{"formula": "Hf2CoIn", "sg": "No. 12", "xc": "r2SCAN meta-GGA", "ω_p [eV]": 3.56, "r.m.s. Fermi speed [×10⁵ m/s]": 3.48, "ρ_0λ product [×10⁻¹⁶ Ω m²]": 15.2, "lowest plasma frequency ω_p [eV]": 2.01, "ω_p,max [eV]": 5.06, "resistivity–mean free path product along the best axis [×10⁻¹⁶ Ω m²]": 8.28}
{"formula": "Mg2AuGe", "sg": "No. 59", "xc": "r2SCAN meta-GGA", "ω_p [eV]": 6.79, "r.m.s. Fermi speed [×10⁵ m/s]": 11.9, "ρ_0λ product [×10⁻¹⁶ Ω m²]": 13.5, "lowest plasma frequency ω_p [eV]": 5.47, "ω_p,max [eV]": 8.08, "resistivity–mean free path product along the best axis [×10⁻¹⁶ Ω m²]": 10.5}
{"formula": "BaSi3", "sg": "No. 194", "xc": "r2SCAN meta-GGA", "ω_p [eV]": 5.89, "r.m.s. Fermi speed [×10⁵ m/s]": 9.16, "ρ_0λ product [×10⁻¹⁶ Ω m²]": 14.8, "lowest plasma frequency ω_p [eV]": 2.73, "ω_p,max [eV]": 9.44, "resistivity–mean free path product along the best axis [×10⁻¹⁶ Ω m²]": 6.59}
{"formula": "Ni8Pt6Zn", "sg": "No. 2", "xc": "r2SCAN meta-GGA", "ω_p [eV]": 4.43, "r.m.s. Fermi speed [×10⁵ m/s]": 3.33, "ρ_0λ product [×10⁻¹⁶ Ω m²]": 11.4, "lowest plasma frequency ω_p [eV]": 4.32, "ω_p,max [eV]": 4.60, "resistivity–mean free path product along the best axis [×10⁻¹⁶ Ω m²]": 10.5}
{"formula": "Ba4RhBi", "sg": "C2/c", "xc": "r2SCAN meta-GGA", "ω_p [eV]": 1.56, "r.m.s. Fermi speed [×10⁵ m/s]": 2.50, "ρ_0λ product [×10⁻¹⁶ Ω m²]": 58.5, "lowest plasma frequency ω_p [eV]": 1.21, "ω_p,max [eV]": 2.07, "resistivity–mean free path product along the best axis [×10⁻¹⁶ Ω m²]": 39.9}
{"formula": "Sc4RhAu3", "sg": "Pmmm", "xc": "r2SCAN meta-GGA", "ω_p [eV]": 5.37, "r.m.s. Fermi speed [×10⁵ m/s]": 5.68, "ρ_0λ product [×10⁻¹⁶ Ω m²]": 10.1, "lowest plasma frequency ω_p [eV]": 5.05, "ω_p,max [eV]": 5.89, "resistivity–mean free path product along the best axis [×10⁻¹⁶ Ω m²]": 8.90}
{"formula": "TiMnAs2", "sg": "P-3m1", "xc": "r2SCAN meta-GGA", "ω_p [eV]": 4.28, "r.m.s. Fermi speed [×10⁵ m/s]": 5.34, "ρ_0λ product [×10⁻¹⁶ Ω m²]": 15.0, "lowest plasma frequency ω_p [eV]": 4.23, "ω_p,max [eV]": 4.37, "resistivity–mean free path product along the best axis [×10⁻¹⁶ Ω m²]": 14.9}
{"formula": "Sc4FeRu3", "sg": "I4/mmm", "xc": "r2SCAN meta-GGA", "ω_p [eV]": 4.27, "r.m.s. Fermi speed [×10⁵ m/s]": 4.85, "ρ_0λ product [×10⁻¹⁶ Ω m²]": 14.1, "lowest plasma frequency ω_p [eV]": 3.07, "ω_p,max [eV]": 4.76, "resistivity–mean free path product along the best axis [×10⁻¹⁶ Ω m²]": 11.5}
{"formula": "Sr2NiAgN", "sg": "P4/mmm", "xc": "r2SCAN meta-GGA", "ω_p [eV]": 3.59, "r.m.s. Fermi speed [×10⁵ m/s]": 4.68, "ρ_0λ product [×10⁻¹⁶ Ω m²]": 19.5, "lowest plasma frequency ω_p [eV]": 2.75, "ω_p,max [eV]": 4.84, "resistivity–mean free path product along the best axis [×10⁻¹⁶ Ω m²]": 11.1}
{"formula": "Ta2SiH", "sg": "No. 140", "xc": "r2SCAN meta-GGA", "ω_p [eV]": 4.70, "r.m.s. Fermi speed [×10⁵ m/s]": 5.13, "ρ_0λ product [×10⁻¹⁶ Ω m²]": 13.6, "lowest plasma frequency ω_p [eV]": 4.20, "ω_p,max [eV]": 5.56, "resistivity–mean free path product along the best axis [×10⁻¹⁶ Ω m²]": 9.86}
{"formula": "V2RuGe", "sg": "Ama2", "xc": "r2SCAN meta-GGA", "ω_p [eV]": 4.05, "r.m.s. Fermi speed [×10⁵ m/s]": 3.91, "ρ_0λ product [×10⁻¹⁶ Ω m²]": 12.0, "lowest plasma frequency ω_p [eV]": 3.54, "ω_p,max [eV]": 4.32, "resistivity–mean free path product along the best axis [×10⁻¹⁶ Ω m²]": 10.4}
{"formula": "ordered ScPd2Ga0.5Al0.5", "sg": "No. 164", "xc": "r2SCAN meta-GGA", "ω_p [eV]": 4.97, "r.m.s. Fermi speed [×10⁵ m/s]": 4.97, "ρ_0λ product [×10⁻¹⁶ Ω m²]": 10.9, "lowest plasma frequency ω_p [eV]": 3.81, "ω_p,max [eV]": 5.46, "resistivity–mean free path product along the best axis [×10⁻¹⁶ Ω m²]": 9.25}
{"formula": "Ca2Pt3AuSi4", "sg": "No. 115", "xc": "r2SCAN meta-GGA", "ω_p [eV]": 4.99, "r.m.s. Fermi speed [×10⁵ m/s]": 6.84, "ρ_0λ product [×10⁻¹⁶ Ω m²]": 14.0, "lowest plasma frequency ω_p [eV]": 2.64, "ω_p,max [eV]": 5.82, "resistivity–mean free path product along the best axis [×10⁻¹⁶ Ω m²]": 10.3}
{"formula": "Sc4InSbN2", "sg": "P-6m2", "xc": "r2SCAN meta-GGA", "ω_p [eV]": 3.85, "r.m.s. Fermi speed [×10⁵ m/s]": 4.46, "ρ_0λ product [×10⁻¹⁶ Ω m²]": 16.8, "lowest plasma frequency ω_p [eV]": 1.87, "ω_p,max [eV]": 4.53, "resistivity–mean free path product along the best axis [×10⁻¹⁶ Ω m²]": 12.9}
{"formula": "Mg3Ti3In2", "sg": "No. 6", "xc": "r2SCAN meta-GGA", "ω_p [eV]": 1.74, "r.m.s. Fermi speed [×10⁵ m/s]": 2.25, "ρ_0λ product [×10⁻¹⁶ Ω m²]": 40.2, "lowest plasma frequency ω_p [eV]": 1.31, "ω_p,max [eV]": 2.03, "resistivity–mean free path product along the best axis [×10⁻¹⁶ Ω m²]": 33.2}
{"formula": "Y4PtAg3", "sg": "No. 25", "xc": "r2SCAN meta-GGA", "ω_p [eV]": 3.55, "r.m.s. Fermi speed [×10⁵ m/s]": 4.15, "ρ_0λ product [×10⁻¹⁶ Ω m²]": 17.2, "lowest plasma frequency ω_p [eV]": 2.74, "ω_p,max [eV]": 4.06, "resistivity–mean free path product along the best axis [×10⁻¹⁶ Ω m²]": 13.3}
{"formula": "LaRh2As", "sg": "No. 63", "xc": "r2SCAN meta-GGA", "ω_p [eV]": 3.10, "r.m.s. Fermi speed [×10⁵ m/s]": 4.15, "ρ_0λ product [×10⁻¹⁶ Ω m²]": 23.1, "lowest plasma frequency ω_p [eV]": 2.44, "ω_p,max [eV]": 3.94, "resistivity–mean free path product along the best axis [×10⁻¹⁶ Ω m²]": 14.9}
{"formula": "Ca3Au5", "sg": "No. 189", "xc": "r2SCAN meta-GGA", "ω_p [eV]": 4.88, "r.m.s. Fermi speed [×10⁵ m/s]": 8.28, "ρ_0λ product [×10⁻¹⁶ Ω m²]": 17.9, "lowest plasma frequency ω_p [eV]": 4.64, "ω_p,max [eV]": 5.00, "resistivity–mean free path product along the best axis [×10⁻¹⁶ Ω m²]": 16.7}
{"formula": "Pd8As2Te", "sg": "No. 12", "xc": "r2SCAN meta-GGA", "ω_p [eV]": 3.44, "r.m.s. Fermi speed [×10⁵ m/s]": 4.29, "ρ_0λ product [×10⁻¹⁶ Ω m²]": 19.3, "lowest plasma frequency ω_p [eV]": 2.71, "ω_p,max [eV]": 3.95, "resistivity–mean free path product along the best axis [×10⁻¹⁶ Ω m²]": 14.1}
{"formula": "LaMg9Ga3", "sg": "C2/m", "xc": "r2SCAN meta-GGA", "ω_p [eV]": 4.35, "r.m.s. Fermi speed [×10⁵ m/s]": 6.58, "ρ_0λ product [×10⁻¹⁶ Ω m²]": 18.5, "lowest plasma frequency ω_p [eV]": 3.45, "ω_p,max [eV]": 5.53, "resistivity–mean free path product along the best axis [×10⁻¹⁶ Ω m²]": 12.4}
{"formula": "Ti3TlC", "sg": "No. 221", "xc": "r2SCAN meta-GGA", "ω_p [eV]": 2.34, "r.m.s. Fermi speed [×10⁵ m/s]": 2.38, "ρ_0λ product [×10⁻¹⁶ Ω m²]": 23.1}
{"formula": "La2Pd4Al5", "sg": "Fmmm", "xc": "r2SCAN meta-GGA", "ω_p [eV]": 3.61, "r.m.s. Fermi speed [×10⁵ m/s]": 5.16, "ρ_0λ product [×10⁻¹⁶ Ω m²]": 20.7, "lowest plasma frequency ω_p [eV]": 2.74, "ω_p,max [eV]": 4.06, "resistivity–mean free path product along the best axis [×10⁻¹⁶ Ω m²]": 17.1}
{"formula": "Rh3ZnIn3", "sg": "No. 166", "xc": "r2SCAN meta-GGA", "ω_p [eV]": 3.93, "r.m.s. Fermi speed [×10⁵ m/s]": 5.33, "ρ_0λ product [×10⁻¹⁶ Ω m²]": 18.5, "lowest plasma frequency ω_p [eV]": 3.81, "ω_p,max [eV]": 3.98, "resistivity–mean free path product along the best axis [×10⁻¹⁶ Ω m²]": 18.3}
{"formula": "Sn3Se", "sg": "No. 25", "xc": "r2SCAN+rVV10", "ω_p [eV]": 6.18, "r.m.s. Fermi speed [×10⁵ m/s]": 10.9, "ρ_0λ product [×10⁻¹⁶ Ω m²]": 15.0, "lowest plasma frequency ω_p [eV]": 5.97, "ω_p,max [eV]": 6.55, "resistivity–mean free path product along the best axis [×10⁻¹⁶ Ω m²]": 13.9}
{"formula": "Sc4MgAg", "sg": "No. 123", "xc": "r2SCAN meta-GGA", "ω_p [eV]": 3.12, "r.m.s. Fermi speed [×10⁵ m/s]": 3.57, "ρ_0λ product [×10⁻¹⁶ Ω m²]": 19.0, "lowest plasma frequency ω_p [eV]": 2.57, "ω_p,max [eV]": 3.37, "resistivity–mean free path product along the best axis [×10⁻¹⁶ Ω m²]": 16.6}
{"formula": "Sr2YZn6", "sg": "No. 191", "xc": "r2SCAN meta-GGA", "ω_p [eV]": 4.94, "r.m.s. Fermi speed [×10⁵ m/s]": 5.52, "ρ_0λ product [×10⁻¹⁶ Ω m²]": 12.3, "lowest plasma frequency ω_p [eV]": 4.67, "ω_p,max [eV]": 5.44, "resistivity–mean free path product along the best axis [×10⁻¹⁶ Ω m²]": 10.0}
{"formula": "Nb2NiS6", "sg": "C2/m", "xc": "r2SCAN+rVV10", "ω_p [eV]": 1.85, "r.m.s. Fermi speed [×10⁵ m/s]": 3.74, "ρ_0λ product [×10⁻¹⁶ Ω m²]": 57.7, "lowest plasma frequency ω_p [eV]": 0.23, "ω_p,max [eV]": 2.97, "resistivity–mean free path product along the best axis [×10⁻¹⁶ Ω m²]": 23.1}
{"formula": "SrLaAuSi3", "sg": "No. 69", "xc": "r2SCAN meta-GGA", "ω_p [eV]": 2.94, "r.m.s. Fermi speed [×10⁵ m/s]": 4.28, "ρ_0λ product [×10⁻¹⁶ Ω m²]": 25.6, "lowest plasma frequency ω_p [eV]": 2.44, "ω_p,max [eV]": 3.18, "resistivity–mean free path product along the best axis [×10⁻¹⁶ Ω m²]": 21.5}
{"formula": "ScPt6Cu5", "sg": "No. 10", "xc": "r2SCAN meta-GGA", "ω_p [eV]": 5.02, "r.m.s. Fermi speed [×10⁵ m/s]": 6.08, "ρ_0λ product [×10⁻¹⁶ Ω m²]": 12.5, "lowest plasma frequency ω_p [eV]": 4.45, "ω_p,max [eV]": 5.56, "resistivity–mean free path product along the best axis [×10⁻¹⁶ Ω m²]": 10.0}
{"formula": "Zr6Sn2Si", "sg": "P-62m", "xc": "r2SCAN meta-GGA", "ω_p [eV]": 2.66, "r.m.s. Fermi speed [×10⁵ m/s]": 4.00, "ρ_0λ product [×10⁻¹⁶ Ω m²]": 28.0, "lowest plasma frequency ω_p [eV]": 1.60, "ω_p,max [eV]": 4.01, "resistivity–mean free path product along the best axis [×10⁻¹⁶ Ω m²]": 12.1}
{"formula": "La6Sb5S", "sg": "No. 12", "xc": "r2SCAN+rVV10", "ω_p [eV]": 2.59, "r.m.s. Fermi speed [×10⁵ m/s]": 6.11, "ρ_0λ product [×10⁻¹⁶ Ω m²]": 45.0, "lowest plasma frequency ω_p [eV]": 2.49, "ω_p,max [eV]": 2.72, "resistivity–mean free path product along the best axis [×10⁻¹⁶ Ω m²]": 41.3}
{"formula": "La3Ni4Zn2", "sg": "No. 12", "xc": "r2SCAN meta-GGA", "ω_p [eV]": 2.71, "r.m.s. Fermi speed [×10⁵ m/s]": 3.01, "ρ_0λ product [×10⁻¹⁶ Ω m²]": 21.8, "lowest plasma frequency ω_p [eV]": 2.30, "ω_p,max [eV]": 3.18, "resistivity–mean free path product along the best axis [×10⁻¹⁶ Ω m²]": 16.9}